Calculated properties

According to ab initio molecular dynamics (r²SCAN, at a learned potential's melting point), Hf6Zn7 (space group R-3m) has a mass density of the liquid phase from first-principles molecular dynamics at the computed melting point of 10.17 g/cc, an average atomic diffusion coefficient in the melt at the calculated melting point (AIMD) of 0.7 10⁻⁵ cm²/s and an AIMD density of states at the Fermi level of the liquid at the calculated melting point of 0.70 per eV and atom.